Computed values

Crystal, Space group, Case, Functional, Remark, Result
Cr5Cu, No. 123, -, DFT-HSE06, -, DOS within ~0.2 eV of EF 0.653 states/eV per atom
Ta4Pt5Pd, P4/mmm, -, MS-PBEl, -, DOS within ~0.2 eV of EF 0.606 states/eV per atom
MoV2S6, No. 148, -, rVV10, -, DOS within ~0.2 eV of EF 0.636 states/eV per atom
YSc2InN, No. 123, "+3% biaxial strain in the (100) plane, other dimensions held", DFT-PBEsol, -, DOS within ~0.2 eV of EF 0.508 states/eV per atom; strain energy Es 24.64 meV/atom; mean biaxial stress (tension positive) 6.643 GPa
LaPtIrGe2, No. 119, -, LAK, -, DOS within ~0.2 eV of EF 0.774 states/eV per atom
La2NiCuGe2, No. 187, -, DFT-r2SCAN, "doubtful: the average over energy may be far from the value at the Fermi level itself, and can even change the other way", DOS within ~0.2 eV of EF 0.555 states/eV per atom
ZrSnSSe3, No. 8, +1.6% biaxial strain in the (100) plane, DFT (LDA), -, DOS within ~0.2 eV of EF 0.258 states/eV per atom
LaLuZrGa2, No. 119, -, r2SCAN+SOC, -, DOS within ~0.2 eV of EF 0.983 states/eV per atom